First-principles data

formula & space group & case & functional & result \\
\hline
orthorhombic MgMn4P2 & No. 65 & - & r2SCAN meta-GGA & ratio of absorption cross-section to particle volume for a small sphere suspended in water at wavelengths of 400 to 700 nm 13 μm²/μm³; ratio of absorption cross-section to particle volume for a small sphere suspended in water at wavelengths of 700 to 1350 nm 4.9 μm²/μm³ \\
rhombohedral KMgVO4 & No. 148 & - & r2SCAN meta-GGA & convex hull distance ΔE_hull 0.0 meV/atom; cohesion energy 5.36 eV/atom; density ρ 2.79 g/cm³ \\
W5Si3(110) (I4/mcm)/SrBi2O4(100) (C2/m) stack & - & - & r²SCAN+rVV10 & smallest cross-interface atomic separation 1.81 angstrom; dipole-induced potential shift at the interface 2.18 eV \\
monoclinic Co5NiAl6 & No. 10 & (1 0 0) surface, 12.0 Å film & DFT (PBEsol) & density of states within about 0.2 eV of the Fermi energy 0.521 states/eV per atom \\